Computed values

At the r²SCAN+U level, MnCl2 in P42/mnm shows a maximum altermagnetic spin splitting of 0.58 eV, an avg. altermagnetic splitting ΔE_avg of 0.114 eV and an altermagnetic (AM) stabilisation energy ΔE = min(E_non-AM) − min(EAM) of 13.6 meV per magnetic atom. At the PET-MAD-S 1.6 (machine-learned potential) level, HfTiC in R3m (remark: without LO-TO splitting) shows a highest Γ-point phonon frequency of 570 cm-1. According to r²SCAN+rVV10, Li2SiTeO6 in C2221 has a shear modulus G of 49.6 GPa and a Young's modulus of 130 GPa. At the PBE level, spinel cadmium aluminate shows an atomic volume of 10.8 Å³/atom. Measurements on Ta5Si3 (P63/mcm) find a band gap of 0 eV (hexagonal, metallic, no gap). According to LDA, hexagonal pentatantalum trisilicide in P63/mcm has a calculated band gap of 0.00 eV. At the r²SCAN level, LuW in Fd-3m shows an E_form of 0.50 eV/atom. At the r²SCAN level, NaY2CuSe4 in R3m shows an E_form of -1.70 eV/atom. According to r²SCAN, YPd2Be2 in I4/mmm has an atomic volume of 15.1 Å³/atom.